Pr6YGa (space group P4/mmm, tetragonal) / r²SCAN / volume of the conventional unit cell: 272.5 Å³ / number of formula units Z: 1
Na3LiMo2O8 (space group P4332) / r²SCAN / volume of the conventional unit cell: 707.8 Å³ / number of atoms in the cell: 56
wolframite-type gallium tantalate / LAK / volume of the conventional unit cell: 130.6 Å³ / number of atoms in the cell: 12 / volume per atom: 10.88 Å³
TaMoRh6 (space group P4/mmm) / r²SCAN / volume of the conventional unit cell: 113.8 Å³ / number of formula units Z: 1
Ge7Se6Te (space group C2/m) / PET-OMat-S (machine-learned potential) / volume of the conventional unit cell: 656.2 Å³ / number of formula units Z: 2
Mg2Zn2SSe3 (space group P-421m) / r²SCAN / volume of the conventional unit cell (16 atoms): 376.2 Å³
Bi3SbTe6 (space group Cm, monoclinic) / PBE+D3(BJ) / volume of the conventional unit cell: 658.5 Å³ / number of atoms in the cell: 20
Fe3Mn2Ni7 (space group Pmmm, orthorhombic) / PBE / volume of the conventional unit cell (12 atoms): 138.1 Å³
MgGa2SiN4 (space group I-42m) / r²SCAN / volume of the conventional unit cell: 175.4 Å³ / number of formula units Z: 2
Au2In4GaAl (space group Amm2, orthorhombic) / r²SCAN / volume of the conventional unit cell: 358.7 Å³ / number of atoms in the cell: 16 / volume per atom: 22.42 Å³
Ra3Ta4O12 (space group Im-3m) / r²SCAN / volume of the conventional unit cell: 543.4 Å³ / number of formula units Z: 2 / volume per atom: 14.30 Å³
Sr8S2Te5Se (space group Immm, orthorhombic) / r²SCAN / volume of the conventional unit cell: 1102 Å³ / number of formula units Z: 2 / volume per atom: 34.45 Å³
ScHfCu2 (space group P4/mmm) / r²SCAN / volume of the conventional unit cell (Z = 1): 67.68 Å³ / volume per atom: 16.92 Å³
CdP2 (cadmium diphosphide) (space group P-3m1, trigonal) / r²SCAN+rVV10 / volume of the conventional unit cell: 65.01 Å³ / number of formula units Z: 1 / volume per atom: 21.67 Å³
Pd5Cd4Si (space group P4/mmm, tetragonal) / PBEsol / volume of the conventional unit cell: 159.2 Å³ / number of atoms in the cell: 10 / volume per atom: 15.92 Å³
HfZr4N6 (space group C2/m, monoclinic) / PBEsol / volume of the conventional unit cell: 275.4 Å³ / number of atoms in the cell: 22